DFT results

At the HSE06 with r²SCAN's spin-orbit shift level, the 2D heterostructure TeO2/BiTeCl shows a theoretical upper sheet's gap of 3.67 eV.